Calculations on the cubic AgCd(2 1 0) surface (Pm-3m) with DFT-r2SCAN yield a surface energy γ of 0.93 J/m^2.
Calculations on the (1 1 0) surface plane of cubic triiron silicide (Fe₃Si) (Fm-3m) with DFT-r2SCAN yield a surface energy γ of 2.13 J/m^2.
Calculations on the (1 0 1) surface plane of tetragonal titanium dioxide (TiO₂) (I-42d) with DFT-r2SCAN yield a surface energy γ of 1.01 J/m^2. As measured, TiO2 (rutile, P42/mnm) has a mean surface energy of 2.2 J/m² (calorimetry).
Calculations on the (110) surface of Cd2Sn2SbAs3 (C2) with r²SCAN+rVV10 yield a surface energy γ of 0.71 J/m^2.
With r²SCAN+rVV10, we obtain for the triclinic Cs₂PSe₅(1 1 0) surface (P-1) a surface energy γ of 0.20 J/m^2.
Calculations on the trigonal Ba₃Nb₂O₉Sr(0001) surface (P-3m1) (terminated by half a layer of Sr over BaO₃) with DFT-r2SCAN yield a surface energy γ of 0.95 J/m^2.
With r²SCAN+rVV10, we obtain for the (0001) surface of Co2FeNb3Te6 (P31m) a surface energy γ of 0.20 J/m^2.
Calculations on the orthorhombic AlSe₂Y₄(0 1 0) surface (Cmcm) (13.2 Å slab) with DFT-r2SCAN yield a surface energy γ of 1.01 J/m^2.
With r²SCAN+rVV10, we obtain for the tetragonal Be₂PoTe(1 0 0) surface (P-4m2) a surface energy γ of 0.52 J/m^2.
With DFT (LDA), we obtain for the (11-20) surface of Ti2In (P63/mmc) (7.0 Å film) (remark: doubtful: it includes the strain energy of another functional's geometry) a surface energy γ of 1.84 J/m^2.
Calculations on the cubic CoRhTiZn(1 1 0) surface (F-43m) (8.3 Å slab) with DFT-PBEsol yield a surface energy γ of 2.33 J/m^2.
With DFT-r2SCAN, we obtain for the monoclinic Ba₂F₇Y(1 0 -1) surface (C2/c) a surface energy γ of 0.47 J/m^2.
Calculations on the monoclinic PdTe₅(1 0 0) surface (P2/m) (terminated by Te over Te and PdTe) with r²SCAN+rVV10 yield a surface energy γ of 0.44 J/m^2.
Calculations on the full-Heusler HfNi₂Sn(1 0 0) surface (Fm-3m) (terminated by half a layer of Ni over HfSn) with DFT-r2SCAN yield a surface energy γ of 2.06 J/m^2.
With DFT-r2SCAN, we obtain for the (103) surface of SnGe2Si (I-42d) a surface energy γ of 1.10 J/m^2.
Calculations on the monoclinic CdGa₁₆Se₁₆Sr₇Te₁₆(1 0 -1) surface (P2) with DFT-r2SCAN yield a surface energy γ of 0.22 J/m^2.